{"compound": "Y₂CuAgSe₄", "space_group": "Cm, No. 8", "method": "DFT-r2SCAN", "unit-cell volume [Å³]": 395.9, "number of formula units Z": 2, "volume per atom [Å³]": 24.74}
{"compound": "K₄Sn₄As₂SbP", "space_group": "Cm, No. 8", "method": "DFT-r2SCAN", "unit cell volume (24 atoms) [Å³]": 778.0}
{"compound": "GaAlAsBi", "space_group": "I212121", "method": "DFT-r2SCAN", "cell volume V (16 atoms) [Å³]": 432.3}
{"compound": "Ni2Au2In5Bi", "space_group": "P3m1", "method": "DFT-HSE06", "remark": "doubtful: it relaxed to a cell whose proportions differ from the given one's by over 8%", "cell volume [Å³]": 210.4, "number of formula units Z": 1}